Simulation summary

[r2SCAN+rVV10] C12H2AgCl2N4 (space group P2/c, #13): phonon entropy at 50 K = 48 J/(mol K), phonon entropy at 100 K = 118 J/(mol K), phonon entropy at 200 K = 242 J/(mol K), phonon entropy at 298 K = 344 J/(mol K), phonon entropy at 600 K = 582 J/(mol K), phonon entropy at 1000 K = 798 J/(mol K)
[r2SCAN meta-GGA] Pd12CuIn3 (space group P4/mmm, #123): convex hull distance ΔE_hull = 34 meV/atom, cohesive energy = 4.13 eV atom⁻¹, electronic density of states at the Fermi level N(EF) = 0.67 per eV per atom, Sommerfeld constant without mass enhancement = 25.3 mJ/(mol K²), ρ = 11.27 g/cm³
[r2SCAN meta-GGA] BaYSi4N7 (space group P6_3mc, #186): constant-volume heat capacity at 50 K = 21 J/(mol K), constant-volume heat capacity at 100 K = 68 J/(mol K), constant-volume heat capacity at 200 K = 147 J/(mol K), constant-volume heat capacity at 298 K = 204 J/(mol K), constant-volume heat capacity at 600 K = 281 J/(mol K), constant-volume heat capacity at 1000 K = 307 J/(mol K)
[r2SCAN meta-GGA] Pr2Co6Al19 (space group C2/m, #12): convex hull distance ΔE_hull = 0.0 meV/atom, electronic density of states at the Fermi level N(EF) = 0.26 per eV per atom, Sommerfeld constant without mass enhancement = 16.2 mJ/(mol K²), ρ = 4.56 g/cm³